Simulation summary

Ga4RhRuNa2 (space group P4/mmm) (face: (0 0 1)) was studied in a learned potential, on slabs that it relaxed and DFT didn't, where its area-weighted surface energy of the Wulff shape (MLIP-relaxed slabs, no DFT relaxation) equals 0.84 J m-2, its fractional contribution of the dominant facet family to the Wulff surface area, using MLFF-relaxed rather than DFT-relaxed slabs equals 32 %, its equilibrium crystal shape (ECS) flatness (slabs relaxed by ML potential, not DFT) equals 1.53, its equilibrium crystal shape (ECS) elongation from MLFF-relaxed slabs without DFT relaxation equals 1, its Wulff particle sphericity Ψ (surface slabs relaxed by a machine-learning force field, not DFT) equals 0.92 and its relative area of the {001} form in the equilibrium morphology (slabs optimised with a machine-learning force field, not by DFT) equals 32 %.